Computed values

monoclinic NaCu3F7 (space group C2/c), at 300 K | r2SCAN | lattice thermal conductivity: 1.6 W/(m K) | isotopically pure lattice thermal conductivity: 1.6 W/(m K) | lattice thermal conductivity in 100 nm grains: 1.5 W/(m K) | lattice thermal diffusivity: 0.53 mm²/s | isochoric heat capacity: 3.00 MJ/(m³ K) | heat capacity weighted anharmonic linewidth percent of frequency: 7.5
monoclinic Bi2AsS2 (space group C2/m) | r²SCAN+rVV10 with HSE06 band edges | n type limit below conduction band: -0.06 eV
orthorhombic Hf2Rh5Ir (space group Pbam) | r2SCAN | plasma frequency: 5.15 eV | rms Fermi velocity: 4.51 ×10⁵ m/s | resistivity times mean free path: 9.14 ×10⁻¹⁶ Ω m² | lowest plasma frequency: 4.91 eV | highest plasma frequency: 5.50 eV | resistivity times mean free path along best axis: 8.19 ×10⁻¹⁶ Ω m²
W2O5 (space group Cmmm) | r²SCANh (remark: the magnetic order is undecided) | net moment: 0.00 μB per atom